{"compound": "Rb3O", "space_group": "P63/mcm, No. 193", "system": "spin-orbit: if heavy", "method": "phonons alone in r2SCAN, at 300 K", "remark": "relaxed again to an a axis 6% longer than its try's", "ρph(300 K) from r2SCAN with any SOC correction [μΩ-cm]": 35.94, "electron mean free path λ at 300 K (r2SCAN, with any SOC correction) [nm]": 16.3}